r²SCAN predicts that 6H-perovskite ZnBa3Sb2O9 (temperature: 300 K) has a lattice thermal conductivity (a) of 1.9 W/(m K), a lattice thermal conductivity (b) of 1.9 W/(m K) and a lattice thermal conductivity (c) of 2.0 W/(m K).